First-principles data

BaSrCa2Bi2O (I4mm) by SevenNet-l3i5 (machine-learned potential) → cell volume 431.5 Å³, number of atoms in the cell 14
Mg3SnPb2S3Se3 (Cm) by PET-OMat-S (machine-learned potential) → cell volume (24 atoms) 567.1 Å³, volume per atom 23.63 Å³
Y2TiCu6 (P6/mmm) by PET-OMat-S (machine-learned potential) → cell volume 149.2 Å³, number of atoms in the cell 9, volume per atom 16.58 Å³
LiSrSc2Zn6 (R3m) by r2SCAN+rVV10 → cell volume (hexagonal axes, 30 atoms) 573.3 Å³
RbDyO2 (R-3m) by DFT (PBEsol) → cell volume (hexagonal axes, Z = 3) 200.5 Å³
MgCdRh2N2 (P4/mmm) by PET-OMAD-S (machine-learned potential) → cell volume (6 atoms) 78.61 Å³, volume per atom 13.10 Å³
Fe2OF4 (I222) by r2SCAN+U → cell volume 246.7 Å³, number of formula units Z 2
In2GaTe2Se (P3m1) by DFT (r2SCAN) → cell volume 162.9 Å³, number of formula units Z 1, volume per atom 27.16 Å³
CsK7Si8 (P4_122) by r2SCAN+rVV10 → cell volume 1935 Å³, number of formula units Z 4
W2C (I4/mcm) by DFT (r2SCAN) → cell volume 142.9 Å³, number of formula units Z 4
fcc Au by DFT (r2SCAN) → cell volume (4 atoms) 70.30 Å³, volume per atom 17.57 Å³
HfPtSe4 (P2/m) by PBE+D3(BJ) → cell volume (Z = 1) 134.4 Å³, volume per atom 22.40 Å³
In2Al2N3P (Pmm2) by TM → cell volume 118.6 Å³, number of formula units Z 1
Ba3Se2Te (P-3m1) by PET-OMAD-S (machine-learned potential) → cell volume (Z = 1) 224.2 Å³
SrHF (P-62m) by DFT (r2SCAN) → cell volume (Z = 3) 135.4 Å³, volume per atom 15.04 Å³
Mg2AgAl (Cmcm) by DFT (r2SCAN) → cell volume 302.4 Å³, number of formula units Z 4
YTaO4 (I41/amd) by DFT (PBE) → cell volume 358.8 Å³, number of formula units Z 4, volume per atom 14.95 Å³
Co4Sn (I4/m) by DFT (r2SCAN) → cell volume 127.7 Å³, number of formula units Z 2
SnSi2CGe2 (P3m1) by DFT (PBEsol) → cell volume 232.9 Å³, number of atoms in the cell 12
Er4WN4 (P4/nmm) by DFT (r2SCAN) → cell volume (18 atoms) 256.3 Å³
LiFeBr4 (I-4) by r2SCAN+rVV10 (remark: doubtful: it relaxed to a cell whose proportions differ from the given one's by over 8%) → cell volume (12 atoms) 352.7 Å³, volume per atom 29.39 Å³
CrP4 (C2/c) by r2SCANh → cell volume 319.6 Å³, number of atoms in the cell 20
CuCoTeO6 (Pc) by r2SCAN+U → cell volume 179.8 Å³, number of atoms in the cell 18, volume per atom 9.990 Å³
Ag3Zn (I4/mmm) by DFT (r2SCAN) → cell volume 131.8 Å³, number of formula units Z 2
Mo3Cu (P2/m) by HSE12s → cell volume (4 atoms) 58.57 Å³
Pd8Ag2Al (C2/m) by DFT (r2SCAN) → cell volume 333.5 Å³, number of formula units Z 2
Hf3N (R-3c) by hybrid DFT (HSE06) → cell volume (hexagonal axes) 418.8 Å³, number of atoms in the cell 24
HfMoNi2Ge4 (P4mm) by DFT (PBEsol) → cell volume (Z = 1) 117.4 Å³, volume per atom 14.68 Å³
Ni2GaSi (P4/mmm) by MACE-MPA-0 (machine-learned potential) → cell volume (Z = 1) 47.09 Å³, volume per atom 11.77 Å³
Tl3AsO4 (P63) by DFT (r2SCAN) → cell volume (Z = 2) 344.2 Å³, volume per atom 21.51 Å³
Lu2CrF8 (Cmmm) by r2SCAN+U → cell volume 436.5 Å³, number of formula units Z 2
antifluorite Sr2Si by PET-OMat-S (machine-learned potential) → cell volume 443.6 Å³, number of formula units Z 4